Computed values

At the r²SCAN level, SrMgZn2Ge2 (P-3m1) shows a formation enthalpy of -0.38 eV/atom.

At the r2SCAN+rVV10 level, Ba3AlP3 (barium aluminum phosphide) (Cmce) (300 K) shows a third-order anharmonic force in classically sampled thermal configurations as a percent of the harmonic force of 20, a 100 × τ_4ph⁻¹/τ_total⁻¹ for heat-carrying modes of 6 and a Wigner coherence term as a percentage of total κ_L of 12.

According to r²SCAN, BaSr2RhO6 (P21/c) has a hole effective mass m_h* at 5° from [001] of 8.4 mₑ and a hole effective mass along the b axis of 14 mₑ.

At the HSEsol level, BaMg2Ge2 (barium magnesium germanide) (I4/mmm) shows a computed bandgap energy of 0.00 eV.